First-principles data

With r²SCAN+rVV10, we obtain for Sr2AcUS6 [P21/c] a number of electrons in occupied 6d states per Ac atom of 1.9, a number of electrons in occupied 5f states per Ac atom of 0.5, an actinium 5f band centre (filled states only, valence band top at zero) of -2.59 eV, a number of electrons in occupied 6d states per U atom of 2.7, a number of electrons in occupied 5f states per U atom of 2.8 and a uranium 5f band centre (filled states only, valence band top at zero) of -0.90 eV.
Calculations on WYN2 [Pnma] with r²SCAN yield a number of electrons in occupied 4d states per Y atom of 1.6, an occupied Y 4d band center relative to the Fermi level of -3.84 eV, a number of electrons in occupied 5d states per W atom of 4.2, an occupied W 5d band center relative to the Fermi level of -3.69 eV, a number of electrons in occupied 2p states per N atom of 4.1 and an occupied N 2p band center relative to the Fermi level of -4.29 eV.
Calculations on ordered SrMg0.5Zn1.5In2 [P-4m2] with r²SCAN yield a number of electrons in occupied 3d states per Zn atom of 10, an occupied Zn 3d band center relative to the Fermi level of -7.39 eV, a number of electrons in occupied 5s states per In atom of 1.5, an occupied In 5s band center relative to the Fermi level of -5.51 eV, a number of electrons in occupied 5p states per In atom of 3.1 and an occupied In 5p band center relative to the Fermi level of -2.12 eV.
With r²SCAN+rVV10, we obtain for C11H14N4O9 [P21] a number of electrons in occupied 2p states per C atom of 2.6, a carbon 2p band centre (filled states only, valence band top at zero) of -4.80 eV, a number of electrons in occupied 1s states per H atom of 0.6, a hydrogen 1s band centre (filled states only, valence band top at zero) of -5.52 eV, a number of electrons in occupied 2p states per O atom of 4.5 and an oxygen 2p band centre (filled states only, valence band top at zero) of -3.50 eV.
With r²SCAN, we obtain for Rb4Au3Cd [Pmm2] a number of electrons in occupied 4p states per Rb atom of 6.0, an occupied Rb 4p band center relative to the Fermi level of -12.75 eV, a number of electrons in occupied 5d states per Au atom of 9.9, an occupied Au 5d band center relative to the Fermi level of -3.89 eV, a number of electrons in occupied 4d states per Cd atom of 10 and an occupied Cd 4d band center relative to the Fermi level of -9.36 eV.
With r²SCAN, we obtain for Ti5NbSn2 [P-4m2] a number of electrons in occupied 3d states per Ti atom of 2.9, an occupied Ti 3d band center relative to the Fermi level of -1.33 eV, a number of electrons in occupied 4d states per Nb atom of 4.6, an occupied Nb 4d band center relative to the Fermi level of -1.60 eV, a number of electrons in occupied 5s states per Sn atom of 1.3 and an occupied Sn 5s band center relative to the Fermi level of -8.31 eV.
With r²SCAN, we obtain for CeNa2SbS4 [P2/m] a number of electrons in occupied 3p states per S atom of 4.8 and a sulfur 3p band centre (filled states only, valence band top at zero) of -3.34 eV.
With r²SCAN+U, we obtain for NaPuMoO8S [I-4] a number of electrons in occupied 3p states per S atom of 1.2, a sulfur 3p band centre (filled states only, valence band top at zero) of -8.44 eV, a number of electrons in occupied 2p states per O atom of 4.8 and an oxygen 2p band centre (filled states only, valence band top at zero) of -4.58 eV.
Calculations on Ir2RhLa [R-3m] with r²SCAN yield a number of electrons in occupied 5d states per La atom of 2.2, an occupied La 5d band center relative to the Fermi level of -2.85 eV, a number of electrons in occupied 4f states per La atom of 0.2, an occupied La 4f band center relative to the Fermi level of -1.86 eV, a number of electrons in occupied 4d states per Rh atom of 8.2 and an occupied Rh 4d band center relative to the Fermi level of -2.49 eV.
With r²SCAN, we obtain for Co2FeW [Fm-3m] a number of electrons in occupied 5d states per W atom of 5.3, an occupied W 5d band center relative to the Fermi level of -3.45 eV, a number of electrons in occupied 3d states per Fe atom of 6.6, an occupied Fe 3d band center relative to the Fermi level of -3.74 eV, a number of electrons in occupied 3d states per Co atom of 7.7 and an occupied Co 3d band center relative to the Fermi level of -3.32 eV.
Calculations on InZn4Pd5 [P4/mmm] with r²SCAN yield a number of electrons in occupied 5p states per In atom of 2.3 and an occupied In 5p band center relative to the Fermi level of -3.88 eV.
With r²SCAN+rVV10, we obtain for Sc2K2Sb2O [I4/mmm] a number of electrons in occupied 5p states per Sb atom of 4.3, an occupied Sb 5p band center relative to the Fermi level of -1.64 eV, a number of electrons in occupied 2p states per O atom of 5.0 and an occupied O 2p band center relative to the Fermi level of -4.61 eV.